InScCS (P3m1) was studied in vdW-DF-cx, where its conventional cell volume equals 83.17 Å³ and its number of formula units Z equals 1.
Lu$_4$YLaN$_6$ (C2) was studied in PET-MAD-S 1.6 (machine-learned potential), where its conventional cell volume equals 341.6 Å³, its number of formula units Z equals 2 and its volume per atom equals 14.23 Å³.
ordered Ba$_{0.5}$Sr$_{0.5}$AuP (P$\bar{3}$m1) was studied in r²SCAN+D4+SOC, where its conventional cell volume equals 144.0 Å³ and its number of atoms in the cell equals 6.
RuNbSi (Pnma) was studied in r2SCAN, where its conventional cell volume equals 176.9 Å³, its number of formula units Z equals 4 and its volume per atom equals 14.74 Å³.
Al$_3$PtWTi (Amm2) was studied in r2SCAN, where its conventional cell volume (12 atoms) equals 180.5 Å³ and its volume per atom equals 15.04 Å³.
Within r²SCAN+D4, sylvanite AuAgTe$_4$ is found to have a conventional cell volume (Z = 2) of 344.2 Å³ and a volume per atom of 28.68 Å³.
ordered PbS$_{0.2}$Se$_{0.4}$Te$_{0.4}$ (R3m) was studied in PBEsol, where its conventional cell volume (hexagonal axes, 30 atoms) equals 891.6 Å³.
Within r2SCAN, AlNa$_2$BSe$_4$ (I$\bar{4}$) is found to have a conventional cell volume of 366.1 Å³, a number of atoms in the cell of 16 and a volume per atom of 22.88 Å³.